[HSE06] Pt2In2B in Immm: unit cell volume (Z = 2) = 166.0 Å³
[r2SCAN] TaW4CrN6 in P-6m2: unit cell volume (Z = 1) = 123.4 Å³
[r2SCAN+rVV10] PbSn5Se6 in C2/m: unit cell volume = 650.6 Å³, number of formula units Z = 2, volume per atom = 27.11 Å³
[PBEsol] orthorhombic NiTaNbMo3 in Cmm2: unit cell volume = 183.1 Å³, number of atoms in the cell = 12, volume per atom = 15.26 Å³
[r2SCAN] orthorhombic Ba2La4CuPtO10 in Cmmm: unit cell volume = 558.4 Å³, number of formula units Z = 2
[r2SCAN+rVV10] monoclinic RbNaI2O6 in Pm: unit cell volume = 174.9 Å³, number of formula units Z = 1
[AM05] cubic SrHfPb2O6 in F-43m: unit cell volume = 581.3 Å³, number of atoms in the cell = 40
[PBEsol] orthorhombic TiSn3O8 in Cmmm: unit cell volume = 282.1 Å³, number of atoms in the cell = 24